{"compound": "RuZn₁₃", "space_group": "C2/m, No. 12", "method": "r²SCAN", "interband ε2 (3 eV)": 23, "interband ε2 (5 eV)": 5.5}
{"compound": "Au₃Ba₄In", "space_group": "Pmm2, No. 25", "method": "r²SCAN", "interband ε2 (0.5 eV)": 56, "interband ε2 (0.75 eV)": 37, "interband ε2 (1 eV)": 24, "interband ε2 (1.25 eV)": 17, "interband ε2 (1.5 eV)": 14, "interband ε2 (2 eV)": 7.7}
{"compound": "DyNiSi₂", "space_group": "Cmcm, No. 63", "method": "r²SCAN", "interband ε2 (3 eV)": 14, "interband ε2 (5 eV)": 9.4}
{"compound": "AsBaFRu", "space_group": "P4/nmm, No. 129", "method": "r²SCAN", "interband ε2 (3 eV)": 10, "interband ε2 (5 eV)": 3.1}
{"compound": "Mg2Pd5Cu", "space_group": "Pbam", "method": "r²SCAN", "interband ε2 (3 eV)": 10, "interband ε2 (5 eV)": 4.8}
{"compound": "Ca₂In₄LaSr", "space_group": "R3̄m, No. 166", "method": "r²SCAN", "interband ε2 (0.5 eV)": 43, "interband ε2 (0.75 eV)": 25, "interband ε2 (1 eV)": 18, "interband ε2 (1.25 eV)": 20, "interband ε2 (1.5 eV)": 21, "interband ε2 (2 eV)": 19}
{"compound": "B₂DyRu₃", "space_group": "P6/mmm, No. 191", "method": "r²SCAN", "interband ε2 (3 eV)": 15, "interband ε2 (5 eV)": 7.9}
{"compound": "Hf2V3Ir", "space_group": "R-3m", "method": "r²SCAN", "interband ε2 (0.5 eV)": 41, "interband ε2 (0.75 eV)": 64, "interband ε2 (1 eV)": 50, "interband ε2 (1.25 eV)": 45, "interband ε2 (1.5 eV)": 45, "interband ε2 (2 eV)": 35}